First-principles data

LiTlPm$_2$S$_4$ (space group Cmcm, no. 63); r2SCAN+rVV10; m$_h$* along a: 0.55 m₀; hole eff. mass (b direction): 1.1 m₀; c-axis hole effective mass: 2.8 m₀
TaRuCoCu (space group F$\bar{4}$3m, no. 216); GGA-PBEsol; C$_{44}$: 114.2 GPa; unscreened plasma energy averaged over polarisation directions: 4.168 eV; direction-averaged ρλ: 7.066 10⁻¹⁶ Ω m²; Poisson's ratio ν$_H$ in the Hill approximation: 0.393
Ba2HfTe2S2 (space group I4/mmm); HSE06 + SOC; relaxation-time-normalized electrical conductivity of the undoped crystal at 300 K: 3.9e-05 ×10¹⁸ per Ω m s; relaxation-time-normalized electrical conductivity of the undoped crystal at 600 K: 0.022 ×10¹⁸ per Ω m s; relaxation-time-normalized electrical conductivity of the undoped crystal at 900 K: 0.23 ×10¹⁸ per Ω m s
Sc$_2$SbN (space group P6$_3$/mmc, no. 194); r2SCAN meta-GGA; bulk modulus B$_0$: 119 GPa
Hf$_2$PtAl$_3$ (space group P6$_3$/mmc, no. 194); r2SCAN meta-GGA; Al quadrupolar coupling constant C$_Q$ (absolute value): 3.90 MHz; highest ν$_{NQR}$(Al): 1.14 MHz
Hg$_3$CdSe$_4$ (space group Pmn2$_1$, no. 31), selenium self-interstitial; a hydrogen-like model (on r2SCAN's band mass) (remark: a hydrogen-like estimate); donor ionization energy: 0.00 eV
Na$_2$InAlTe$_4$ (space group I$\bar{4}$, no. 82); HSE06 hybrid DFT; computed minimum direct band gap: 2.57 eV; mass per unit volume: 3.98 g/cm^3; decomposition energy ΔE$_d$ (compound minus competing phases): 0 meV per atom
Co$_3$Se$_8$ (space group R$\bar{3}$, no. 148); r2SCAN meta-GGA; plasma energy ħω_p: 1.48 eV; rms band velocity at the Fermi level: 3.30 ×10⁵ m/s; bulk resistivity × electron mean free path: 78.6 ×10⁻¹⁶ Ω m²; smallest principal plasma frequency: 1.14 eV; maximum plasma frequency: 1.63 eV; ρλ product along the best axis: 65.6 ×10⁻¹⁶ Ω m²